DFT results

- La2TiPd3Sn4 (P-4m2): r²SCAN magnetic moment per atom 0.00 μ_B/atom
- ZnPt4Ni2Pd2 (Imm2): r2SCAN+rVV10 magnetic moment per atom 0.32 μ_B/atom
- CrMn2Ni (P4/mmm), [100] axis strained uniaxially by -0.75%: PBEsol (remark: doubtful) magnetic moment per atom 1.05 μ_B/atom
- ErAgGe (P-62m): r²SCAN (remark: 4f moments left out) magnetic moment per atom 0.00 μ_B/atom
- CeS (Fm-3m): rev-vdW-DF2 (remark: in its own antiferromagnetic order) magnetic moment per atom 0.00 μ_B/atom
- Cs2AgYbBr6 (Fm-3m): r2SCAN+rVV10 magnetic moment per atom 0.00 μ_B/atom
- Ag3TaS4 (P-43m): r²SCAN magnetic moment per atom 0.00 μ_B/atom
- NiGeF4 (Pmn21): r2SCAN+U magnetic moment per atom 0.00 μ_B/atom
- Sc2AsSe (C2/m): r²SCAN magnetic moment per atom 0.00 μ_B/atom
- RhP (Pbca): r2SCAN+rVV10 magnetic moment per atom 0.00 μ_B/atom
- CuInSiS4 (I-4): r2SCAN+rVV10 magnetic moment per atom 0.00 μ_B/atom
- Cs2SiP2 (Ibam): r²SCAN magnetic moment per atom 0.00 μ_B/atom
- LaCo2AsN (Cmcm): r²SCAN magnetic moment per atom 0.00 μ_B/atom
- Mg4Zn12TeSe15 (Cm): r2SCANh magnetic moment per atom 0.00 μ_B/atom
- Mg3Au2Al5 (C2/m): r²SCAN magnetic moment per atom 0.00 μ_B/atom
- Tl3PaPu2Se6 (C2/m): r2SCAN+rVV10 magnetic moment per atom 1.00 μ_B/atom